Computed values

DFT (r2SCAN) run on Na5Pr4Ge4O16F [I-4] finished: shear modulus of elasticity = 37.6 GPa, E = 98.7 GPa, ν = 0.31, density = 4.92 g/cm3, bulk modulus = 88.4 GPa, A^U = 0.10
DFT (r2SCAN) run on GeMn3Nb4 [I4/mmm] finished: shear modulus of elasticity = 50 GPa, E = 134 GPa
DFT (r2SCAN) run on Sr2BiO4 [Pbam] finished: shear modulus of elasticity = 48.1 GPa, E = 124 GPa, ν = 0.29, density = 6.57 g/cm3, bulk modulus = 98.4 GPa, A^U = 0.28
DFT (r2SCAN) run on FePd2Pt [P4/mmm] finished: shear modulus of elasticity = 74.5 GPa, E = 200 GPa, ν = 0.34, density = 13.3 g/cm3, bulk modulus = 206 GPa, A^U = 0.77
DFT (r2SCAN) run on CuTi4Zn5 [P4/mmm] finished: shear modulus of elasticity = 68.1 GPa, E = 171 GPa, ν = 0.26, density = 6.54 g/cm3, bulk modulus = 118 GPa, A^U = 0.97
r²SCAN+rVV10 run on C12H19NO3 [P1] finished: shear modulus of elasticity = 3.2 GPa, E = 8.8 GPa, ν = 0.37, density = 1.26 g/cm3, bulk modulus = 10.9 GPa, A^U = 2.9
DFT (r2SCAN) run on V2Fe2C [P4/nmm] finished: shear modulus of elasticity = 122 GPa, E = 300 GPa
r²SCAN+D4 run on BBr3P4S3 [P2_1/m] finished: shear modulus of elasticity = 8 GPa, E = 19 GPa
r²SCAN+rVV10 run on InSbSn3 [Imma] finished: shear modulus of elasticity = 20 GPa, E = 52 GPa
DFT (r2SCAN) run on Rh6Zn2B [Fm-3m] finished: shear modulus of elasticity = 75.3 GPa, E = 203 GPa, ν = 0.35, density = 10.6 g/cm3, bulk modulus = 224 GPa, A^U = 0.21
DFT (r2SCAN) run on AgCa2N [Cmcm] finished: shear modulus of elasticity = 33 GPa, E = 83 GPa
DFT (r2SCAN) run on C15 ZrZn2 [Fd-3m] finished: shear modulus of elasticity = 73 GPa, E = 180 GPa
DFT (r2SCAN) run on I4KP3 [P-1] finished: shear modulus of elasticity = 3 GPa, E = 9 GPa
DFT (r2SCAN) run on Al2B2Cr3 [Cmmm] finished: shear modulus of elasticity = 134 GPa, E = 314 GPa, ν = 0.17, density = 5.08 g/cm3, bulk modulus = 158 GPa, A^U = 0.48
r²SCAN+U run on FeMnO4 [P2/c] finished: shear modulus of elasticity = 94.5 GPa, E = 246 GPa, ν = 0.30, density = 5.08 g/cm3, bulk modulus = 202 GPa, A^U = 0.38
DFT (r2SCAN) run on AlSbO4 [Pnc2] finished: shear modulus of elasticity = 127 GPa, E = 320 GPa, ν = 0.26, density = 5.84 g/cm3, bulk modulus = 222 GPa, A^U = 0.20
DFT (r2SCAN) run on AlAu3Sr4 [Pmm2] finished: shear modulus of elasticity = 14.4 GPa, E = 38.2 GPa, ν = 0.33, density = 6.60 g/cm3, bulk modulus = 36.4 GPa, A^U = 0.78
DFT (r2SCAN) run on CrCoIr6 [P-6m2] finished: shear modulus of elasticity = 158 GPa, E = 405 GPa, ν = 0.28, density = 19.2 g/cm3, bulk modulus = 311 GPa, A^U = 0.27
DFT (r2SCAN) run on MnRu2V5 [I4/mmm] finished: shear modulus of elasticity = 101 GPa, E = 245 GPa, ν = 0.22, density = 8.20 g/cm3, bulk modulus = 145 GPa, A^U = 0.40
DFT (r2SCAN) run on Sc4Pt5Zn [P4/mmm] finished: shear modulus of elasticity = 44.6 GPa, E = 122 GPa, ν = 0.37, density = 11.9 g/cm3, bulk modulus = 155 GPa, A^U = 0.73
r²SCAN+rVV10 run on C22H16Cd2N6O8 [P-1] finished: shear modulus of elasticity = 10.6 GPa, E = 27.3 GPa, ν = 0.29, density = 2.14 g/cm3, bulk modulus = 16.7 GPa, A^U = 4.4
r²SCAN+U run on Mg14O16VZn [P4/mmm] finished: shear modulus of elasticity = 129 GPa, E = 309 GPa, ν = 0.20, density = 3.94 g/cm3, bulk modulus = 170 GPa, A^U = 0.09
r²SCAN+rVV10 run on Li2HfSe3 [C2/m] finished: shear modulus of elasticity = 32 GPa, E = 77 GPa
DFT (r2SCAN) run on P2Pd15 [R-3] finished: shear modulus of elasticity = 28 GPa, E = 80 GPa
DFT (r2SCAN) run on YRuGa2 [P21/m] finished: shear modulus of elasticity = 49.1 GPa, E = 128 GPa, ν = 0.30, density = 7.59 g/cm3, bulk modulus = 105 GPa, A^U = 0.41
r²SCAN+rVV10 run on S2Si [P2_1/c] finished: shear modulus of elasticity = 11.0 GPa, E = 27.6 GPa, ν = 0.26, density = 2.23 g/cm3, bulk modulus = 16.8 GPa, A^U = 6.7 [measured: S2Si (orthorhombic, Ibam): density 2.04 g/cm³]
r²SCAN+U+rVV10 run on FeSO4·4H2O [P2_1/c] finished: shear modulus of elasticity = 14 GPa, E = 39 GPa
DFT (r2SCAN) run on O6SeSr3 [R-3] finished: shear modulus of elasticity = 35.6 GPa, E = 96.8 GPa, ν = 0.36, density = 5.25 g/cm3, bulk modulus = 116 GPa, A^U = 4.0
DFT (r2SCAN) run on AuScZr2 [Immm] finished: shear modulus of elasticity = 40.6 GPa, E = 107 GPa, ν = 0.31, density = 8.38 g/cm3, bulk modulus = 95.0 GPa, A^U = 0.34
DFT (r2SCAN) run on Ba3O7Ru2 [I4/mmm] finished: shear modulus of elasticity = 68 GPa, E = 175 GPa
DFT (r2SCAN) run on ScMgAu2 [P4/mmm] finished: shear modulus of elasticity = 36.8 GPa, E = 98.0 GPa, ν = 0.33, density = 10.4 g/cm3, bulk modulus = 96.1 GPa, A^U = 1.0
DFT (r2SCAN) run on In2Zr [Cmmm] finished: shear modulus of elasticity = 49.5 GPa, E = 125 GPa, ν = 0.27, density = 8.01 g/cm3, bulk modulus = 90.1 GPa, A^U = 0.16